When triclinic C<sub>12</sub>H<sub>10</sub>Cl<sub>2</sub>N<sub>2</sub>O<sub>2</sub> in #2 is calculated with r²SCAN+rVV10, the average QTAIM atomic volume of C is 9.4 Å^3, the average QTAIM atomic volume of H is 6.2 Å^3, the average QTAIM atomic volume of O is 15.7 Å^3, the average QTAIM atomic volume of N is 12.6 Å^3 and the average QTAIM atomic volume of Cl is 30.3 Å^3. When monoclinic Ba<sub>4</sub>Mn<sub>3</sub>PuO<sub>12</sub> in #12 is calculated with r²SCAN+U, the calculated electronic band gap is 1.15 eV. We ran r²SCAN on tetragonal ScNiPdAu in #119 (remark: metallic, and in good metals electrons carry most of the heat) and found that its bulk modulus divided by modulus of rigidity is 2.72, its longitudinal speed of sound is 4.57 km s⁻¹, its v<sub>t</sub> is 2.27 km s⁻¹, its mean sound speed is 2.55 km s⁻¹, its characteristic Debye temperature Θ is 305 K and its amorphous limit of the lattice thermal conductivity is 0.82 W/(m·K). We ran r²SCAN on rhombohedral NpZr<sub>3</sub>N<sub>6</sub> in #148 and found that its N<sub>V</sub> (300 K) is 9.1e+20 per cm³, its splitting between the top valence band and the next same-spin band is 0.26 eV and its energy spacing ΔE between the α- and β-spin valence-band tops is 0.10 eV. When the interface of GaAs with Hg<sub>0.125</sub>Zn<sub>0.875</sub>S<sub>0.6875</sub>Se<sub>0.3125</sub>, coherently strained to (110)-oriented GaAs is calculated with HSE06 with spin–orbit coupling (remark: this method failed a lab check: barrier for electrons), the conduction band step from GaAs to Hg<sub>0.125</sub>Zn<sub>0.875</sub>S<sub>0.6875</sub>Se<sub>0.3125</sub> is -0.191 eV. When NiRhSn4 in I4/mcm is calculated with r²SCAN, the R at λ = 450 nm is 53 %, the R at λ = 550 nm is 54 %, the R at λ = 633 nm is 55 % and the R at λ = 650 nm is 56 %. When La2ScAlS6 in P21/c is calculated with r²SCAN, the high-frequency dielectric constant is 7.08, the ionic contribution to the dielectric constant is 14.7, the refractive index n is 2.66, the refractive index anisotropy (Δn) is 0.046, the reflectance R (hν < E<sub>g</sub>) is 0.206 and the clamped-ion polarisability is 34.8 Å³ per formula unit. We ran r²SCAN on the (11-20) surface of BiGaTeO6 in P312 (ending in half a plane of O over half a plane of O and O) and found that its calculated forbidden gap width at the crystal surface is 2.84 eV. We ran r²SCAN on the point defect Tl<sub>Al</sub> (13-fold site) in tetragonal Mn<sub>2</sub>FeAl<sub>3</sub> in #123 (1-in-12 replacement) and found that its energy of substitution is 2.77 eV. We ran r²SCAN on monoclinic Ba<sub>2</sub>Fe<sub>2</sub>P<sub>2</sub>N in #12 and found that its average QTAIM atomic volume of Ba is 25.5 Å^3, its average QTAIM atomic volume of Fe is 12.4 Å^3, its average QTAIM atomic volume of P is 27.1 Å^3 and its average QTAIM atomic volume of N is 14.6 Å^3. We ran HSE06 on rhombohedral Rb<sub>3</sub>Sc<sub>2</sub>Cl<sub>9</sub> in #167 and found that its calculated electronic band gap is 5.31 eV. We ran HSE06 on the (101) surface plane of tetragonal AgCuHgGeS<sub>4</sub> in #82 (top layer half a plane of Hg, then S, from the bulk band edges) and found that its surface ionization potential is 5.80 eV.